full-Heusler Co2MnSi, double counting: fixed, kelvin: 1200 by PBEsol+DMFT at 1200 K with a fixed double counting → magnetic ions' share of the states at the poorer edge of the gap by DMFT, taken as 0 if there is no gap or a wide band sets it 0.00 %
Cr2N (Pnnm), double counting: fixed, bands: r2scan, kelvin: 600 by r2SCAN+DMFT at 600 K with a fixed double counting → magnetic ions' share of the states at the poorer edge of the gap by DMFT, taken as 0 if there is no gap or a wide band sets it 0.00 %
Ca3Ru2O7 (Cmc21) by r2SCAN+DMFT at 600 K → magnetic ions' share of the states at the poorer edge of the gap by DMFT, taken as 0 if there is no gap or a wide band sets it 0.00 %
NaY4Co5C5 (P42/m), double counting: fixed, bands: r2scan, kelvin: 600 by r2SCAN+DMFT at 600 K with a fixed double counting → magnetic ions' share of the states at the poorer edge of the gap by DMFT, taken as 0 if there is no gap or a wide band sets it 0.00 %